formula  symmetry  method  remark  result
C16 FeZr2  -  r²SCAN  -  percent a-axis strain at 1% volumetric strain 0.32; per cent change in c-axis length for a unit-cell volume change of 1 per cent 0.35
orthorhombic AlTb  Pbcm, No. 57  r²SCAN  -  percent a-axis strain at 1% volumetric strain 0.34; percent change in lattice parameter b per 1% change in volume 0.30; per cent change in c-axis length for a unit-cell volume change of 1 per cent 0.36
CoCO3  R-3c  r²SCAN+U  -  percent a-axis strain at 1% volumetric strain 0.21; per cent change in c-axis length for a unit-cell volume change of 1 per cent 0.58
tetragonal CoCu2Sr2O2S2  I4/mmm, No. 139  r²SCAN  In frozen waves, with the same functional and other k-points, the mode nearest to the one at 323 cm⁻¹ lies at 338, so that frequency is doubtful  percent a-axis strain at 1% volumetric strain 0.21; per cent change in c-axis length for a unit-cell volume change of 1 per cent 0.58
monoclinic lanthanum vanadate (LaVO4)  P21/c, No. 14  r²SCAN  -  percent a-axis strain at 1% volumetric strain 0.27; percent change in lattice parameter b per 1% change in volume 0.33; per cent change in c-axis length for a unit-cell volume change of 1 per cent 0.30
tetragonal ordered Cd0.5Zn0.5Te  P-4m2, No. 115  r²SCAN+rVV10  -  percent a-axis strain at 1% volumetric strain 0.35; per cent change in c-axis length for a unit-cell volume change of 1 per cent 0.30
alpha-tin monoxide  P4/nmm, No. 129  r²SCAN+rVV10  -  percent a-axis strain at 1% volumetric strain 0.11; per cent change in c-axis length for a unit-cell volume change of 1 per cent 0.77
delafossite CuYO2  R-3m, No. 166  r²SCAN  -  percent a-axis strain at 1% volumetric strain 0.42; per cent change in c-axis length for a unit-cell volume change of 1 per cent 0.16
tetragonal lanthanum copper oxysulfide (LaCuOS)  P4/nmm, No. 129  r²SCAN  -  percent a-axis strain at 1% volumetric strain 0.26; per cent change in c-axis length for a unit-cell volume change of 1 per cent 0.49
Zn4In2O7  P63/mmc  r²SCAN  -  percent a-axis strain at 1% volumetric strain 0.29; per cent change in c-axis length for a unit-cell volume change of 1 per cent 0.42
Ta5Sb4  I4/m  r²SCAN  -  percent a-axis strain at 1% volumetric strain 0.30; per cent change in c-axis length for a unit-cell volume change of 1 per cent 0.40
rhombohedral CrMnK3O8  R3m, No. 160  r²SCAN  -  percent a-axis strain at 1% volumetric strain 0.37; per cent change in c-axis length for a unit-cell volume change of 1 per cent 0.25
orthorhombic Ag2BaGeSe4  I222, No. 23  r²SCAN+rVV10  -  percent a-axis strain at 1% volumetric strain -0.01; percent change in lattice parameter b per 1% change in volume 0.49; per cent change in c-axis length for a unit-cell volume change of 1 per cent 0.52
NaTi2(PO4)3  R-3c  r²SCAN  -  percent a-axis strain at 1% volumetric strain 0.21; per cent change in c-axis length for a unit-cell volume change of 1 per cent 0.57
triclinic RbYSeO3Cl2  P-1, No. 2  r²SCAN  -  percent a-axis strain at 1% volumetric strain 0.11; percent change in lattice parameter b per 1% change in volume 0.17; per cent change in c-axis length for a unit-cell volume change of 1 per cent 0.74
Ba2ZnSi2O7  C2/c  r²SCAN  -  percent a-axis strain at 1% volumetric strain 0.27; percent change in lattice parameter b per 1% change in volume 0.39; per cent change in c-axis length for a unit-cell volume change of 1 per cent 0.27